Calculated properties

GaN (gallium nitride), substitutional scandium impurity at the gallium site paired with a substitutional phosphorus impurity at the nitrogen site by HSE06 -> metastable trap level E_t − E_v (4+/3+) 0.11 eV, metastable trap depth E_c − E_t (4+/3+) 3.09 eV
zinc-blende ZnS, substitutional chlorine impurity at the sulfur site paired with a substitutional aluminum impurity at the zinc site by r2SCAN (remark: the host may rearrange around Al_Zn–Cl_S(0)) -> metastable trap level E_t − E_v (+/0) 2.11 eV
cubic Sc2O3 [Ia-3], substitutional zirconium impurity at the scandium site paired with a substitutional nitrogen impurity at the oxygen site by r2SCAN (remark: N_O–Zr_Sc(+5) has rearranged away from the named sites; N_O–Zr_Sc(+5) may not be converged) -> metastable trap level E_t − E_v (5+/4+) 0.40 eV
tetragonal HfSiO4 [I41/amd], silicon-site vacancy by HSE06 (remark: v_Si can rearrange into a lower defect) -> metastable trap level E_t − E_v (-/2-) 3.51 eV, metastable trap depth E_c − E_t (-/2-) 3.73 eV, metastable trap level E_t − E_v (2-/3-) 2.73 eV, metastable trap depth E_c − E_t (2-/3-) 4.51 eV
β-Si3N4 [P63/m], vacancy of N next to interstitial H by r2SCAN (remark: the host may rearrange around v_N–H_i(0)) -> metastable trap level E_t − E_v (+/0) 0.46 eV, metastable trap level E_t − E_v (0/-) 4.07 eV
AlN (aluminum nitride), substitutional oxygen impurity at the nitrogen site paired with a substitutional germanium impurity at the aluminum site by r2SCAN -> metastable trap level E_t − E_v (2+/+) 2.47 eV, metastable trap level E_t − E_v (+/0) 2.47 eV, metastable trap level E_t − E_v (0/-) 4.88 eV, metastable trap level E_t − E_v (-/2-) 4.69 eV
4H-SiC, interstitial fluorine atom paired with the carbon self-interstitial by HSE06 (remark: the host may rearrange around C_i–F_i(+1)) -> metastable trap level E_t − E_v (2+/+) 0.25 eV, metastable trap depth E_c − E_t (2+/+) 2.89 eV
Si, sulfur substitutional paired with a platinum substitutional by r2SCAN -> metastable trap level E_t − E_v (-/2-) 0.77 eV
HfZrO4 [Pc], Al on Zr's site next to Al on Zr's site, an ordered alloy by r2SCAN (remark: the host may rearrange around Al_Zr–Al_Zr(0)) -> metastable trap level E_t − E_v (0/-) 0.94 eV
zircon (ZrSiO4), substitutional yttrium impurity at the zirconium site paired with a substitutional nitrogen impurity at the oxygen site by r2SCAN (remark: the host may rearrange around N_O–Y_Zr(+1)) -> metastable trap level E_t − E_v (2+/+) 0.15 eV
β-Ga2O3, substitutional magnesium impurity at the gallium site paired with a substitutional carbon impurity at the oxygen site by HSE06 (remark: the host may rearrange around C_O–Mg_Ga(+3)) -> metastable trap level E_t − E_v (4+/3+) 1.89 eV, metastable trap depth E_c − E_t (4+/3+) 2.29 eV
rutile SnO2 [P42/mnm], N on O's site next to Zn on Sn's site by HSE06 -> metastable trap level E_t − E_v (2+/+) 2.56 eV, metastable trap depth E_c − E_t (2+/+) 0.28 eV, metastable trap level E_t − E_v (+/0) 1.85 eV, metastable trap depth E_c − E_t (+/0) 0.99 eV, metastable trap level E_t − E_v (0/-) 2.38 eV, metastable trap depth E_c − E_t (0/-) 0.46 eV
ZnTe (zinc telluride), interstitial hydrogen atom paired with a tellurium-site vacancy by r2SCAN (remark: v_Te–H_i can rearrange into a lower defect) -> metastable trap level E_t − E_v (+/0) 1.61 eV